DFT results

1. orthorhombic Cu₂Gd (Imma, no. 74): DFT-r2SCAN density of states within about 0.4 eV of the Fermi level 0.635 states/eV per atom, spin polarisation near the Fermi level 10.85 %, largest spin moment on one atom 7.199 μB
2. monoclinic Cr₃RbS₅ (C2/m, no. 12), at T = 600 K: DFT-r2SCAN frequency below which heat is carried in 100 nm grains (50%) 105 cm-1, frequency below which heat is carried in 100 nm grains (90%) 197 cm-1
3. monoclinic Ba₂EuO₆Po (C2/m, no. 12): DFT-r2SCAN sizes of spin moments (with spin-orbit coupling, Eu) 6.02 μB
4. monoclinic FrGdO₈W₂ (C2/c, no. 15): r²SCAN+U shifted to the HSE06 gap refractive index at 589 nm (at 64° from c) 2.12, refractive index at 589 nm (at 24° from a) 2.18, refractive index at 589 nm (along b) 2.18
5. tetragonal Al₄Ca₂CuGe₂ (I4/mmm, no. 139): DFT-r2SCAN electrons per atom (filled shells, Ge 4p) 3.6, band centre from the Fermi level (filled shells, Ge 4p) -3.16 eV
6. monoclinic La₃NOS₂ (C2/m, no. 12), at T = 600 K: DFT-r2SCAN lattice thermal conductivity within one 100 nm grain (a) 1.8 W/(m K), lattice thermal conductivity within one 100 nm grain (b) 2.7 W/(m K), lattice thermal conductivity within one 100 nm grain (c) 1.2 W/(m K)
7. rhombohedral NSY₂ (R3̄m, no. 166), (101̄1) surface, Y-terminated, with N beneath: DFT-r2SCAN work function 3.21 eV
8. MgAgSb (I-4c2), Sn on Sb's site: DFT-HSE06 transition level above valence band (0/-1) 0.00 eV, transition level below conduction band (0/-1) 0.30 eV